Computed values

* NaPbBrF2 (P4mm): r2SCAN shifted to the HSE06 gap refractive index perpendicular to the c axis at 589 nm 1.87, refractive index along the c axis at 589 nm 1.75
* rhombohedral CuLi4H5 (R-3m, #166): r2SCAN shifted to the HSE06 gap refractive index perpendicular to the c axis at 589 nm 3.48, refractive index along the c axis at 589 nm 2.94